DFT results

formula; space group; system; method; remark; result
Cs2KRuCl6; Fm-3m; -; r2SCAN+rVV10; -; "electrons per atom (filled shells, Cl 3p) 5.6; band centre from the valence band top (filled shells, Cl 3p) -3.12 eV"
SrSnO3; P4/mbm; -; r²SCAN; -; "mean Bader charge (Sr) 1.64 e; mean Bader charge (Sn) 2.60 e; mean Bader charge (O) -1.41 e"
SrSe2O5 (strontium diselenite); P-1; -; r²SCAN; -; "rms displacement at 298 K (Sr, a) 0.095 Å; rms displacement at 298 K (Sr, b) 0.101 Å; rms displacement at 298 K (Sr, c) 0.102 Å; rms displacement at 298 K (Se, a) 0.102 Å; rms displacement at 298 K (Se, b) 0.105 Å; rms displacement at 298 K (Se, c) 0.103 Å"
VMo2Te6; C2/m; -; HSE06; -; computed band gap 0.0 eV
Ta2BSb; P6_3/mmc; -; r²SCAN; -; "absorption of a small sphere in water (400 to 700 nm) 13 μm²/μm³; absorption of a small sphere in water (700 to 1350 nm) 4.1 μm²/μm³"
Mn3VSe4; P-43m; -; r2SCAN+U+rVV10; without LO-TO splitting; top optical phonon 285 cm-1
La3Co4Sn4; I-43m; -; r²SCAN; -; "states at the Fermi level per eV per atom of its element (La 5d) 0.45; states at the Fermi level per eV per atom of its element (La 4f) 0.069; states at the Fermi level per eV per atom of its element (Co 3d) 0.52; states at the Fermi level per eV per atom of its element (Sn 5s) 0.014; states at the Fermi level per eV per atom of its element (Sn 5p) 0.20"
Mg8ZnAl2; Immm; -; r²SCAN; -; "mean Bader charge (Mg) 1.34 e; mean Bader charge (Zn) -3.45 e; mean Bader charge (Al) -3.65 e"
V2CoPt9; P4/mmm; -; r²SCAN; -; density 18.1 g/cm³
ZnMnO3; Pnma; -; r2SCAN+U; -; mean electron mass 2.40 m_e
mu-Nb6Co7; -; -; r²SCAN; -; "density of states within about 0.4 eV of the Fermi level 0.997 states/eV per atom; spin polarisation near the Fermi level -9.60 %; largest spin moment on one atom 1.871 μB"
Y2TeO6; P212121; holes; HSE06 with spin–orbit coupling; The holes are so heavy that they may hop rather than move in bands, which the calculation assumes; "highest power factor over relaxation time (300 K) 5.9 ×10¹⁰ W/(m K² s); highest power factor over relaxation time (600 K) 5.6 ×10¹⁰ W/(m K² s); highest power factor over relaxation time (900 K) 5.1 ×10¹⁰ W/(m K² s)"